Calculations on C₄H₈Cl₃NO [Cc] with r2SCAN+rVV10 shifted to the HSE06 gap yield a refractive index at 589 nm (at 54° from a) of 1.56, a refractive index at 589 nm (along b) of 1.65 and a refractive index at 589 nm (at 36° from c) of 1.70.
Calculations on C diffusing interstitially in corundum aluminum oxide (net charge +4) with RPA+ on HSE06's orbitals (remark: r2SCAN's barrier changed by +0.65 eV from the smaller supercell to the larger, so it may not be converged in the cell's size; r2SCAN's value in the smaller cell, where this and the later corrections are taken, differs from the larger cell's by 0.65 eV; this method missed its lab check) yield a migration barrier (in all three dimensions) of 4.11 eV.
Calculations on WSF₄ [Pca2₁] with HSE06 hybrid DFT yield a calculated band gap of 4.19 eV.
Calculations on Y2Nb3Si4 [P21/c] with r2SCAN meta-GGA yield a reflectance (450 nm) of 46 %, a reflectance (550 nm) of 46 %, a reflectance (633 nm) of 48 % and a reflectance (650 nm) of 48 %.
Calculations on ordered Hf₀.₅Zr₀.₅Si₀.₅Ge₀.₅Se₄ [P2] (2 + 2 superlattice) with PET-OMAD-S (machine-learned potential) yield a volume of 21.9 Å³/atom.
With DFT (PBEsol), we obtain for Al [P6/mmm] an elastic constant C44 of -5.40 GPa.
With r2SCAN meta-GGA, we obtain for Ra2YbAmO6 [Fm-3m] a net magnetic moment of 0.10 μB/atom.
With r2SCAN meta-GGA, we obtain for ZnIrNi₁₄ [Amm2] a states at the Fermi level of 1.13 per eV per atom.
With r2SCAN+rVV10 with HSE06 band edges, we obtain for the V(Te) defect in BeHg₂Te₃ [Cmc2₁] (site 8b at 0.15 0.19 0.39, in the growth that favours it most) a formation energy with Fermi level at valence band top (charge -4) of 5.87 eV.
With r2SCAN+rVV10, we obtain for the CsAuCl₃ (001) [I4/mmm]/ZrO₂ (001) [P4₂/nmc] interface a work of separation of 0.273 J/m², a shortest distance across of 3.09 Å and an interface dipole of -1.40 eV.
With r2SCAN meta-GGA, we obtain for SnRhRuTi [F4̄3m] a Curie temperature of 230 K, a mean field temperature of 301 K, a Curie Weiss temperature of 296 K and a magnon bandwidth of 580 meV.
Calculations on Al₂InBiS₆ [C2/c] with HSE06 hybrid DFT yield a calculated least direct gap of 2.59 eV, a calculated band gap with spin-orbit coupling of 2.10 eV and a calculated least direct gap with spin-orbit coupling of 2.41 eV.
With HSE06+SOC, we obtain for the GaSb₀.₈₁₂₅P₀.₁₈₇₅/GaSb₀.₇₅As₀.₂₅ heterojunction on InAs(001) an electron barrier from the first layer into the second of -0.132 eV, a hole barrier from the first layer into the second of -0.006 eV, a calculated first layer's gap of 0.515 eV and a calculated second layer's gap of 0.377 eV.
With r2SCAN meta-GGA, we obtain for In₆La₅Ca [Cmmm] an absorption of a small sphere in water (400 to 700 nm) of 18 μm²/μm³ and an absorption of a small sphere in water (700 to 1350 nm) of 4.0 μm²/μm³.
Calculations on perovskite CaZrS3 [Pnma] with r2SCAN meta-GGA yield a bulk modulus of 75 GPa.
With HSE06 hybrid DFT, we obtain for interstitial O in amorphous SiO2 (remark: this method missed its lab check; a learned potential made the glass; HSE06 spreads holes too much in silica) a standard deviation over sites of the vertical level above valence band (charge +1 to 0) of 0.06 eV, a standard deviation over sites of the vertical level above valence band (charge -1 to 0) of 0.22 eV and a standard deviation over sites of the vertical level above valence band (charge -2 to -1) of 0.52 eV.
With r2SCAN meta-GGA, we obtain for RhNiMo₂ [Pmmn] a states at the Fermi level of 0.62 per eV per atom.
With r2SCAN meta-GGA, we obtain for GaCu₂ErSr₂O₇ [Ima2] a Neel temperature without 4f moments of 231 K, a mean field temperature without 4f moments of 389 K, a Curie Weiss temperature without 4f moments of -318 K, a magnon bandwidth of 439 meV and a fastest magnon speed of 140 km/s.
With r2SCAN meta-GGA, we obtain for Ni₈V₃Nb [Immm] a lowest optical phonon at the zone centre (negative if imaginary) of -67.17 cm⁻¹.
With r2SCAN meta-GGA, we obtain for InCuHf₄ [P4/mmm] a wavelength (dip in reflectance) of 690 nm and a reflectance (dip in reflectance) of 50 %.
With r2SCAN+U, we obtain for MnCmO4 [I41/amd] a distance to the next valence band of its spin of 0.00 eV.
Calculations on arsenic(III) sulfide (As₄S₆) [Fd3̄m] with r2SCAN+rVV10 yield a bulk modulus of 6 GPa. When As4S6 (amorphous) is measured, the bulk modulus is 13 GPa (adiabatic).
With r2SCAN+SOC, we obtain for MnSrNa₂Cl₆ [R3] a magnetic anisotropy constant of -0.0028 MJ/m³, a magnetic anisotropy energy of -0.0045 meV per magnetic atom and a spin magnetisation of 0.23 T.
With r2SCAN+D3(BJ), we obtain for C₂I₄O₂Pt₂ [C2/c] (at 6 GPa) a mean electron effective mass of 0.77 m_e.
With r2SCAN+rVV10, we obtain for Fr₂Te [Pnma] a volume of 52.0 Å³/atom.
Calculations on PtSn₂Se₆ [P3̄m1] with rev-vdW-DF2 (remark: without LO-TO splitting) yield a highest zone-center phonon frequency of 236 cm-1.
With r2SCAN meta-GGA, we obtain for BiPd₂Ca₂ [Immm] a resistivity times mean free path along worst axis of 480 ×10⁻¹⁶ Ω m².
Calculations on MnWZr [Imma] with r2SCAN meta-GGA yield a log moment slope with log volume of 2.03 and a hydrostatic bulk modulus of 167 GPa.
With DFT (PBEsol), we obtain for the (110) surface of RbNa4I5 [C2/m] (8.8 Å film) a surface electron affinity of 2.41 eV.
With r2SCAN meta-GGA, we obtain for Rh₃CrSe₄ [P4̄3m] a nearest neighbours (Cr–Se) of 2.38 Å and a nearest neighbours (Rh–Se) of 2.41 Å.
Calculations on YAgGa [P-6m2] with DFT (PBEsol) yield an elastic Debye temperature of 301.2 K.
With r2SCAN meta-GGA, we obtain for PuCa₃S₄ [P4/mmm] a states at the Fermi level of 0.20 per eV per atom.